Calculated properties

CeNi2Al3 [P6/mmm, #191] by r2SCAN meta-GGA => resistivity times mean free path along worst axis 17.0 ×10⁻¹⁶ Ω m²
Sr2NF [Fd-3m], F on N's site by HSE06 hybrid DFT (remark: further charges may be stable) => transition level above valence band (+2/0) 1.80 eV, transition level below conduction band (+2/0) 0.65 eV